Computed values

At the r²SCAN level, NaBaBiZrO6 [F-43m] shows a heat of formation of -2.40 eV/atom.

At the HSE06 level, Mg2Y2HgAu3 [I4mm] shows a heat of formation of -0.67 eV/atom.

At the vdW-DF-cx level, Mg4Sb2Te [R-3m] shows a heat of formation of -0.51 eV/atom.

According to r²SCAN+rVV10, Cs2NaGeAs2 [Ibam] has a heat of formation of -0.49 eV/atom.

At the r²SCAN level, SrBiO2(NO3) [Cm] shows a heat of formation of -1.50 eV/atom.

At the WC level, HgZnS2 [I-42d] (remark: doubtful: it includes the strain energy of another functional's geometry) shows a heat of formation of -0.51 eV/atom.

According to r²SCAN, Mg14Pt16Tl3 [P4/mmm] has a heat of formation of -0.78 eV/atom.

At the HSE06 level, Mo2B3 [Cmcm] shows a heat of formation of -0.40 eV/atom.

According to r²SCAN+rVV10, barium hexafluoroarsenate (Ba(AsF6)2) [P1] has a heat of formation of -2.77 eV/atom.

According to PET-MAD-S 1.6 (machine-learned potential), CsAg2Cl2I [P21/m] has a heat of formation of -1.13 eV/atom.

According to r²SCAN+SOC, YSiGe [I-4m2] (1 + 1 superlattice) has a heat of formation of -0.57 eV/atom.

At the r²SCAN+rVV10 level, C13H17FO2 [C2] shows a heat of formation of -0.24 eV/atom.

According to r²SCAN+rVV10, Ba6Rh2Cu [C2/m] has a heat of formation of -0.11 eV/atom.

According to PBEsol, Nb4C3N [Cmmm] has a heat of formation of -0.79 eV/atom.

At the PBEsol level, In4AsPSb2 [I-4] shows a heat of formation of -0.12 eV/atom.

According to r²SCAN, tetragonal barium lead oxide has a heat of formation of -1.91 eV/atom.